DFT results

| compound | space group | method | result |
|---|---|---|---|
| tetragonal Ba2OSe | P4/nmm | r2SCAN+rVV10 | formation enthalpy -2.58 eV/atom |
| monoclinic CdKI2Br | P21/m | r2SCAN+rVV10 | Br 4p orbital occupancy per atom 5.7; barycentre of the filled part of the Br 4p band referenced to the valence band edge Ev -1.30 eV |